formula	space group	case	theory	remark	result	experiment
orthorhombic Rb₅SbO₄F₂	No. 38	-	r²SCAN	-	CBM effective mass 0.56 m_e	-
Au (001)–YTaO₄ (1̄11) interface	-	-	r2SCAN+rVV10 with HSE06 band edges	-	n-type Schottky barrier 2.26 eV	-
rhombohedral Zn₂CaSr₂Ge₂	No. 166	-	r2SCAN+rVV10	-	number of electrons per f.u. not assigned to any atom 0.53	-
orthorhombic Cd₃HgO₄	No. 47	+3% uniaxial strain along [010]	r²SCAN	-	lowest ω_opt(Γ) (< 0 if imaginary) 74.17 cm⁻¹	-
Sr (111)–TaC (110) interface	-	-	r2SCAN+rVV10	-	ideal work of separation (W_sep) 2.80 J/m²; work of adhesion (limited to the metal's work of cohesion) 0.86 J/m²; equilibrium contact angle 0 deg; equilibrium interface separation d_eq 2.09 Å	-
monoclinic Zn₁₁CoMg	No. 12	-	r²SCAN	-	average volume of magnesium atoms by Bader partitioning 6.8 Å³; average volume of cobalt atoms by Bader partitioning 14.0 Å³; average volume of zinc atoms by Bader partitioning 15.2 Å³	-
orthorhombic Ag₂YF₆	No. 71	-	HSE	-	calculated band gap 0.0 eV	-
Fe9Co4	I4/m	double counting: fixed, bands: r2scan, kelvin: 600	r2SCAN+DMFT at 600 K with a fixed double counting	-	percentage of magnetic-ion-derived states at the poorer edge of the DMFT gap E_g, reported as 0 if E_g is zero or set by a wide band 0.00 %; average long-lived magnetic moment of the Fe atoms from DMFT 2.05 μB	-
monoclinic Bi₃Au₂	No. 11	-	r2SCAN+rVV10	-	DOS at the Fermi level 0.43 per eV per atom	-
tetragonal Cr₂EuAs₂	No. 139	-	r²SCAN	-	Eu 5d projected DOS at the Fermi level (states/eV per Eu atom) 0.23; Eu 4f projected DOS at the Fermi level (states/eV per Eu atom) 0.96; Cr 3d projected DOS at the Fermi level (states/eV per Cr atom) 0.72; As 4s projected DOS at the Fermi level (states/eV per As atom) 0.035; As 4p projected DOS at the Fermi level (states/eV per As atom) 0.32	-
rhombohedral Sc₄AlN₅	No. 166	-	PET-OMat-S (machine-learned potential)	-	bulk elastic modulus 199 GPa	-
KNpSnBr6	P-31c	-	r2SCAN+U	-	ΔH_f -1.6 eV/atom	-
tetragonal SnNiNb₂	No. 123	-	r²SCAN	-	magnitude of the Ni quadrupole coupling constant 10.7 MHz; highest-frequency Ni NQR line 5.34 MHz; Sn-site V_zz -12.1 ×10²¹ V/m²; η_Q(Sn) 0.00	-
Rb2NaMnF6	I4/mmm	-	HSE	the magnetic order is undecided	maximum local moment m_max 3.29 μB; saturation magnetisation μ_0M_s 0.30 T; energetic preference for ferromagnetism over the lowest-lying alternative ordering 0.0 meV per magnetic atom	-
tetragonal TiCrN	No. 129	-	r²SCAN	-	optical reflectivity R at 450 nm 53 %; optical reflectivity R at 550 nm 51 %; optical reflectivity R at 633 nm 50 %; optical reflectivity R at 650 nm 49 %	-
Mg2MnRuAs2	Ibam	99Ru Mössbauer spectrum	r²SCAN	-	Ru IS vs. Ru metal -0.66 mm/s; nuclear quadrupole coupling constant of ruthenium 0.22 mm/s; Ru-site V_zz 2.79 ×10²¹ V/m²; η_Q(Ru) 0.17	-
hexagonal ZrHf₃N₄	No. 194	-	r²SCAN	-	free-carrier plasma frequency 3.95 eV; RMS Fermi velocity 5.89 ×10⁵ m/s; ρ_0 × λ 20.3 ×10⁻¹⁶ Ω m²; smallest principal plasma frequency 3.80 eV; max. plasma freq. 4.24 eV; best-axis ρλ 19.6 ×10⁻¹⁶ Ω m²	-
rhombohedral AIS (112̄0)	No. 166	terminated by AgInS₂ over AgInS₂, from the bulk band edges	HSE	-	valence band maximum below the vacuum level 6.0 eV	-
orthorhombic Cd₃HgAs₂Br₂	No. 51	-	r2SCAN+rVV10	-	4p orbital population per As atom (occupied states) 4.4; occupied As 4p band center relative to the valence band maximum -1.53 eV; 4p orbital population per Br atom (occupied states) 5.7; occupied Br 4p band center relative to the valence band maximum -2.69 eV	-
Sc4CN	P2/m	-	r²SCAN	-	free-carrier plasma frequency 2.61 eV; RMS Fermi velocity 2.61 ×10⁵ m/s; ρ_0 × λ 19.7 ×10⁻¹⁶ Ω m²; smallest principal plasma frequency 2.49 eV; max. plasma freq. 2.82 eV; best-axis ρλ 17.3 ×10⁻¹⁶ Ω m²	-
film of cubic YRh₂ (100) on tetragonal WO₃ (001)	-	-	r2SCAN+rVV10	-	smallest cross-interface atomic separation 2.16 Å; interface dipole potential -2.84 eV	-
orthorhombic PuRa₃Se₇	No. 44	-	HSE	-	calculated band gap 1.3 eV	-
hexagonal SnCoPu	No. 189	-	r²SCAN	-	DOS at the Fermi level 1.18 per eV per atom	-
hexagonal Nb₂AlC (0001)/orthorhombic CaSc₂O₄ (100) interface	-	-	r2SCAN+rVV10 with HSE06 band edges	this method failed a lab check: a barrier's change between two metals on one substrate	n-type Schottky barrier 2.01 eV; p-type Schottky barrier 3.18 eV	-
rhombohedral gallium(II) telluride	No. 160	p-type conduction	HSE06 + spin-orbit coupling	-	maximum power factor divided by relaxation time at 300 K 2.9 ×10¹⁰ W/(m K² s); maximum power factor divided by relaxation time at 600 K 8.0 ×10¹⁰ W/(m K² s); maximum power factor divided by relaxation time at 900 K 14 ×10¹⁰ W/(m K² s)	-
rhombohedral PbCdSe₂O₈	No. 148	-	HSE	-	calculated minimum direct energy gap 5.27 eV; calculated fundamental gap including spin–orbit effects 4.83 eV; calculated direct gap E_g,dir with spin-orbit coupling included 5.02 eV	-
cubic EuNaFr₂F₆	No. 225	-	r²SCAN	-	average volume per atom 20 Å³/atom	-
Li4Co3CrO8	R-3m	-	r2SCAN+U	-	total magnetic moment per atom 0.0 μB/atom	-
rhombohedral CaSrS₂	No. 166	-	r2SCAN and r2SCAN+rVV10	-	ion-clamped dielectric constant 4.46; ε_ion 5.96; refractive index n 2.11; optical anisotropy Δn 0.001; below-bandgap Fresnel reflectance 0.128; α_el 12.8 Å³ per formula unit	-
triclinic C₂₀H₁₄F₄O₄	No. 2	-	r2SCAN + spin-orbit coupling	-	r2SCAN E_g w/ SOC 2.57 eV	-
B2 AlPd	-	-	optB86b-vdW	-	unit-cell edge length a 3.059 Å	a = 3.036 Å (CsCl type, high-temperature phase)
cubic Ga₄As₃N	No. 215	-	HSE06 + spin-orbit coupling	-	intrinsic S at T = 300 K (DOS scattering model) -91 μV/K; intrinsic S at T = 600 K (DOS scattering model) -90 μV/K; intrinsic S at T = 900 K (DOS scattering model) -89 μV/K	-